Calculated properties

Calculations on a hydrogen interstitial defect in Ba4 N4 Ti1 (space group No. 2) with DD-RSH-CAM (remark: further charges may be stable) yield a transition level above valence band (+1/-1) of 1.33 eV and a transition level below conduction band (+1/-1) of 0.59 eV.
Calculations on Cl6 Ir1 Li1 Tl2 (space group No. 87) with r²SCAN (remark: doubtful) yield a hole mass (harmonic mean over directions) of 2.217 m_e.
Calculations on Fe4 Pt2 Rh3 (space group No. 12) with r²SCAN yield a shear modulus of 65.8 GPa, a Young's modulus of 179 GPa, a Poisson ratio of 0.36, a density of 12.3 g/cm³, a hydrostatic bulk modulus of 216 GPa and a universal anisotropy index of 3.0.
With HSE06 + spin-orbit coupling, we obtain for holes in SrCaO2 (space group I41/amd) a Seebeck coefficient at 300 K (doping 1e+18 per cm³) of 702 μV/K, a Seebeck coefficient at 300 K (doping 1e+19 per cm³) of 504 μV/K, a Seebeck coefficient at 300 K (doping 1e+20 per cm³) of 312 μV/K and a Seebeck coefficient at 300 K (doping 1e+21 per cm³) of 155 μV/K.
Calculations on C6H6Se4 (space group P21) with RS-DDH yield a calculated band gap of 2.25 eV.
With r²SCAN+rVV10, we obtain for CH6N5NaO3 (space group No. 15) an electrons per atom (filled shells, H 1s) of 0.4 and a band centre from the valence band top (filled shells, H 1s) of -7.48 eV.
Calculations on Hf5 Ni3 (space group No. 123) with r²SCAN yield a density of states within about 0.2 eV of the Fermi level of 0.790 states/eV per atom.
With r²SCAN, we obtain for Au1 Ge1 P1 (space group No. 5) (remark: signs depend on the cell's orientation) a piezoelectric stress coefficient (e14) of -0.08 C/m², a piezoelectric stress coefficient (e16) of 0.11 C/m², a piezoelectric stress coefficient (e21) of 0.06 C/m², a piezoelectric stress coefficient (e22) of -0.11 C/m², a piezoelectric stress coefficient (e23) of 0.16 C/m² and a piezoelectric stress coefficient (e25) of -0.12 C/m².
Calculations on interstitial O in amorphous GeO2 (mean over sites, Fermi level at the valence band's top, against O2 molecules) with HSE06 (remark: this method failed its lab check; a learned potential made the glass) yield a formation energy (charge +1) of -0.43 eV, a formation energy (charge 0) of 1.16 eV, a formation energy (charge -1) of 4.87 eV and a formation energy (charge -2) of 7.87 eV.
Calculations on a native oxygen interstitial in lithium scandate (space group No. 141) with HSE06 yield a transition level above valence band (+1/0) of 0.59 eV, a transition level below conduction band (+1/0) of 5.16 eV, a transition level above valence band (0/-2) of 3.39 eV and a transition level below conduction band (0/-2) of 2.37 eV.
Calculations on a random solid solution of Pb0.486Ge0.514Te (space group No. 225) with r²SCAN+rVV10 (remark: The cell didn't keep the structure that is given, since the atoms of one kind of site moved 0.15 Å together, so its values are those of a distorted form) yield a formation energy of -0.23 eV/atom.
With PET-OMAD-S (machine-learned potential), we obtain for Mg5 Se2 Te3 (space group No. 119) a volume of 30.3 Å³/atom.
With r²SCAN, we obtain for Hf2 Ir3 Ru3 (space group No. 47) a colour CIELAB (L*) of 83, a colour CIELAB (a*) of -1, a colour CIELAB (b*) of 11 and a colour CIELAB (C*) of 11.
With r²SCAN with HSE06 band edges, we obtain for interstitial H in AgZnAsO4 (space group I-4) (remark: further charges may be stable) a transition level above valence band (+1/-1) of 2.72 eV and a transition level below conduction band (+1/-1) of 0.08 eV.
Calculations on CaCu5-type GdFe5 with r²SCAN yield a net magnetic moment of 0.85 μB/atom. When GdFe5 (P6/mmm) is measured, the saturation moment per atom is 0.833 μB (hexagonal).
With HSE06, we obtain for a germanium atom occupying a silicon site in amorphous Hf2Si2N2O5 (mean value for the sites sampled) (remark: this method missed its lab check in oxides; a learned potential made the glass; only 1 of 6 sites gave a value) a vertical level above valence band (charge 0 to +1) of -0.38 eV and a vertical level below conduction band (charge 0 to +1) of 4.69 eV.
With r²SCAN, we obtain for Co1 P1 W1 (space group No. 189) a reflectance (450 nm) of 47 %, a reflectance (550 nm) of 49 %, a reflectance (633 nm) of 50 % and a reflectance (650 nm) of 52 %.
With r²SCAN, we obtain for Fe3Al2Ge (space group P63/mmc) a largest atomic moment of 2.31 μB, a magnetisation of 0.00 T, a size of the spin polarisation at Fermi level of 0.00 % and a lead of parallel spins over the best other order of -53 meV per magnetic atom.
With HSE06, we obtain for Y on Cd's site in zinc-blende CdS (space group F-43m) (remark: further charges may be stable) a transition level above valence band (+1/0) of 2.08 eV and a transition level below conduction band (+1/0) of 0.03 eV.
Calculations on Ir1 Pt1 W1 (space group No. 44) with r²SCAN yield an elastic constant (C44) of 232 GPa, an elastic constant (C55) of 114 GPa and an elastic constant (C66) of 219 GPa.
Calculations on sodium iron trifluoride (space group No. 63) (+2% uniaxial strain parallel to [010]) with SevenNet-0 (machine-learned potential) (remark: doubtful: it relaxed to a cell whose proportions differ from the given one's by over 8%) yield an energy relative to the unstrained cell of 0.831 meV/atom and a uniaxial stress, positive in tension of 1.084 GPa.
With LDA, we obtain for Al3 In1 Sb4 (space group No. 215) (under 3 GPa) a calculated band gap of 0.92 eV.
With r²SCAN, we obtain for Ag3 Fe1 Pd12 (space group No. 123) a plasma frequency of 5.19 eV, a rms Fermi velocity of 3.99 ×10⁵ m/s, a resistivity times mean free path of 9.72 ×10⁻¹⁶ Ω m², a lowest plasma frequency of 4.98 eV, a highest plasma frequency of 5.29 eV and a resistivity times mean free path along best axis of 9.24 ×10⁻¹⁶ Ω m².
With r²SCAN, we obtain for As1 O8 Sc2 V1 (space group No. 119) an isochoric specific heat at 298 K of 0.631 J/(g K).